{"formula": "largely disordered Zr3Cr on amorphous ZrO2 with 4.5 O/nm² between them", "xc": "DFT-r2SCAN", "remark": "a learned potential made the glass", "work function of the parted electrode [eV]": 3.605}
{"formula": "crystalline NbPd gate on zirconia, with 2 O/nm² at the interface", "xc": "DFT-r2SCAN", "remark": "a learned potential made the glass", "work function of the parted electrode [eV]": 4.997, "unrelaxed work of separation [J/m²]": 3.469}
{"formula": "crystalline Ti3VN4 on amorphous HfO2", "xc": "DFT-r2SCAN", "remark": "a learned potential made the glass", "work function of the parted electrode [eV]": 2.841, "unrelaxed work of separation [J/m²]": 1.753}
{"formula": "GaMo gate on zirconia", "xc": "DFT-r2SCAN", "remark": "a learned potential made the glass", "work function of the parted electrode [eV]": 4.24, "unrelaxed work of separation [J/m²]": 1.10}
{"formula": "Ti3Lu on amorphous HfO2", "xc": "DFT-r2SCAN", "remark": "a learned potential made the glass", "work function of the parted electrode [eV]": 3.26, "unrelaxed work of separation [J/m²]": 4.25}
{"formula": "crystalline Ti3VC4 gate on hafnium oxide, with 7 O/nm² at the interface", "xc": "DFT-r2SCAN", "remark": "a learned potential made the glass", "work function of the parted electrode [eV]": 5.352}
{"formula": "Cd3Ti gate on zirconia", "xc": "DFT-r2SCAN", "remark": "a learned potential made the glass", "work function of the parted electrode [eV]": 3.59, "unrelaxed work of separation [J/m²]": 1.50}
{"formula": "crystalline HfZrC2 gate on hafnium silicate", "xc": "DFT-r2SCAN", "remark": "a learned potential made the glass", "work function of the parted electrode [eV]": 3.991, "unrelaxed work of separation [J/m²]": 1.195}
{"formula": "Ta3Cd gate on hafnium oxide", "xc": "DFT-r2SCAN", "remark": "a learned potential made the glass", "work function of the parted electrode [eV]": 3.890, "unrelaxed work of separation [J/m²]": 1.557}
{"formula": "crystalline Zr3NbN4 on amorphous ZrO2 with 4.5 O/nm² between them", "xc": "DFT-r2SCAN", "remark": "a learned potential made the glass", "work function of the parted electrode [eV]": 5.670}
{"formula": "largely disordered CuY gate on hafnium silicate, with 4.5 O/nm² at the interface", "xc": "DFT-r2SCAN", "remark": "a learned potential made the glass", "work function of the parted electrode [eV]": 2.998}
{"formula": "Sc3Au gate on alumina", "xc": "DFT-r2SCAN", "remark": "a learned potential made the glass", "work function of the parted electrode [eV]": 3.10, "unrelaxed work of separation [J/m²]": 3.82}
{"formula": "crystalline Ti3WC4 gate on alumina, with 2 O/nm² at the interface", "xc": "DFT-r2SCAN", "remark": "a learned potential made the glass", "work function of the parted electrode [eV]": 5.275, "unrelaxed work of separation [J/m²]": 2.068}
{"formula": "Ta3Y gate on hafnium oxide", "xc": "DFT-r2SCAN", "remark": "a learned potential made the glass", "work function of the parted electrode [eV]": 2.94, "unrelaxed work of separation [J/m²]": 3.25}
{"formula": "crystalline MoNb gate on zirconia, with 4.5 O/nm² at the interface", "xc": "DFT-r2SCAN", "remark": "a learned potential made the glass", "work function of the parted electrode [eV]": 5.058, "unrelaxed work of separation [J/m²]": 3.097}